Calculated properties

1. Li2PdO2 (Immm), interstitial O, in the growth that favours it most: r²SCAN with HSE06 band edges (remark: further charges may be stable) formation energy in the 0 charge state with the Fermi level at the valence band maximum 1.00 eV, formation energy in the -1 charge state with the Fermi level at the valence band maximum 3.20 eV
2. LaZnSbO (P4/nmm), Zn vacancy defect (Vac_Zn), at the chemical potential limit most favorable to the defect: r²SCAN with HSE06 band edges formation energy in the 0 charge state with the Fermi level at the valence band maximum 0.74 eV, formation energy in the -1 charge state with the Fermi level at the valence band maximum 0.76 eV, formation energy in the -2 charge state with the Fermi level at the valence band maximum 0.80 eV